DFT results

monoclinic HfSn3O8 (No. 6) / DFT-PBEsol / volume of the unit cell 166.0 Å³ / number of formula units Z 1 / volume per atom 13.83 Å³
Hf5Al (P-62m) / rMS-RPBEl / volume of the unit cell 125.9 Å³ / number of atoms in the cell 6
rhombohedral Mg3ZnO4 (No. 166) / PET-OMAD-S (machine-learned potential) / volume of the unit cell (hexagonal axes, 24 atoms) 227.1 Å³
hexagonal Ba3CuGe5 (No. 189) / r²SCAN+rVV10 / volume of the unit cell (Z = 2) 477.4 Å³
AlInCu2 (P2/m) / DFT-PBE / volume of the unit cell 65.07 Å³ / number of formula units Z 1
monoclinic Sn2SeS (No. 11) / DFT (r2SCAN) / volume of the unit cell 212.8 Å³ / number of formula units Z 2
tetragonal CaFeCoSi2 (No. 119) / DFT-PBEsol / volume of the unit cell (10 atoms) 146.9 Å³
orthorhombic CdF2·H2O (No. 36) / r²SCAN+rVV10 / volume of the unit cell 215.3 Å³ / number of atoms in the cell 24